Simulation summary

melt-quenched amorphous GaO (atomic ratio Ga:O = 40:60), O-site P (P_O), mean value for the sites sampled / HSE06 (remark: this method missed its lab check; a learned potential made the glass; often inside a band) / vertical level above valence band (charge 0 to -1) 3.56 eV / vertical level below conduction band (charge 0 to -1) 0.19 eV
FeGdTeO6 in P-31c / r2SCAN+U / distance to the next valence band of its spin 0.00 eV
Mg2PdZn6 in C2/m / r²SCAN / nearest neighbours (Zn–Zn) 2.52 Å / nearest neighbours (Pd–Zn) 2.57 Å / nearest neighbours (Mg–Pd) 2.93 Å
In4Y3Ge in I4/mcm / r²SCAN / field gradient Vzz (In) 4.77 ×10²¹ V/m² / field gradient's asymmetry (In) 0.84 / quadrupole coupling size (In) 89.1 MHz / highest NQR line (In) 14.0 MHz / field gradient Vzz (Ge) -2.13 ×10²¹ V/m² / field gradient's asymmetry (Ge) 0.00
Ir4Fe2Cr3 in Immm / r²SCAN (remark: not the ground state; doubtful) / lattice constant a 3.772 Å / lattice constant b 8.001 Å / lattice constant c 8.007 Å / mean distance from Cr to its 12 nearest neighbours 2.671 Å
Al3NPAs in Imm2 / vdW-DF-C09 / volume 17.5 Å³ per atom
LaScSe2 in R-3m / r²SCAN / resistivity times mean free path along worst axis 14.8 ×10⁻¹⁶ Ω m²
Sr3Zn2P4 in C2/m, electrons / r2SCAN + spin-orbit coupling (remark: The undoped crystal's own electrons and holes change the coefficient by 10 μV/K or more up to 10²⁰ per cm³ at 300 K, up to 10²⁰ at 600 K and up to 10²⁰ at 900 K, and the second set's often at heavier doping and lower temperature too. Those values hang on the overlap, and on giving electrons and holes the same relaxation time. r2SCAN can close a real gap. HSE06 gives these bands a gap of 0.26 eV) / highest power factor over relaxation time (300 K) 3.8 ×10¹⁰ W/(m K² s) / highest power factor over relaxation time (600 K) 8.1 ×10¹⁰ W/(m K² s) / highest power factor over relaxation time (900 K) 12 ×10¹⁰ W/(m K² s)